Computed values

KCo2In9 (P6/mmm) was studied in DFT-r2SCAN, where its NN Co–In separation equals 2.53 Å and its NN K–In separation equals 3.82 Å.
Within r2SCAN+U+rVV10, Cs2CuBrCl3 (I4mm) is found to have a largest sphere-integrated spin magnetic moment of 0.56 μ_B.
Within vdW-DF3-opt2, AlB2-type magnesium diboride (P6/mmm, No. 191) is found to have an a of 3.068 Å and a lattice constant c of 3.499 Å. In the lab, it shows a = 3.087, c = 3.524 Å (polycrystal).
Within DFT (LDA), VS2H (R3m, No. 160) (uniaxially strained by +1% along [1-100]) is found to have an orientationally averaged effective hole mass (harmonic average) of 2.106 m₀.
strontium zirconium oxide (P4/mbm, No. 127) was studied in DFT-r2SCAN, where its frequency of the most intense IR-active phonon equals 509 cm-1, its maximum IR mode intensity equals 1474 km/mol, its total IR intensity equals 6544 km/mol and its highest longitudinal-optic (LO) polar mode frequency equals 740 cm-1.
Within r2SCAN+U, SrTi4O8 (P-1) is found to have an rms atomic displacement of strontium per Cartesian direction at 298 K of 0.105 Å, an rms atomic displacement of titanium per Cartesian direction at 298 K of 0.076 Å and an rms atomic displacement of oxygen per Cartesian direction at 298 K of 0.082 Å.
Within HSE06 with spin–orbit coupling, the In0.5Al0.0625Ga0.4375As/AlSb0.5625As0.4375 heterojunction, (001) orientation, at the in-plane lattice constant of InP is found to have an electron barrier from In0.5Al0.0625Ga0.4375As into AlSb0.5625As0.4375 of 0.830 eV, a hole barrier from In0.5Al0.0625Ga0.4375As into AlSb0.5625As0.4375 of -0.0924 eV, a computed band gap of In0.5Al0.0625Ga0.4375As of 0.742 eV and a computed band gap of AlSb0.5625As0.4375 of 1.48 eV.
C8H13N2O5P (Pc, No. 7) was studied in r2SCAN+rVV10, where its V_zz(P) equals 3.31 ×10²¹ V/m² and its asymmetry parameter η of the P EFG tensor equals 0.53.
Within DFT-r2SCAN, Sc11Ag4Al9 intermetallic (Cmmm, No. 65) is found to have a V_zz(Ag) of 5.21 ×10²¹ V/m² and an asymmetry parameter η of the Ag EFG tensor of 0.89.
TaV5Si2 (tantalum vanadium silicide) (P-4m2, No. 115) was studied in DFT-PBEsol, where its v_L (polycrystal) equals 6.142 km s⁻¹, its isotropic aggregate V_S equals 2.869 km s⁻¹ and its Debye temperature from elastic constants equals 406.5 K.
Ni2Co4ScLaC2 (I4/mmm, No. 139) was studied in DFT-PBEsol, where its formation energy from the elements equals -0.2 eV atom⁻¹.
Within HSE06 with spin–orbit coupling, n-type conduction in CsGeTaS5 (P-1, No. 2) is found to have a Seebeck coefficient at 300 K and a carrier concentration of 1e+18 cm⁻³ of -534 μV/K, a Seebeck coefficient at 300 K and a carrier concentration of 1e+19 cm⁻³ of -336 μV/K, a Seebeck coefficient at 300 K and a carrier concentration of 1e+20 cm⁻³ of -143 μV/K and a Seebeck coefficient at 300 K and a carrier concentration of 1e+21 cm⁻³ of -22 μV/K.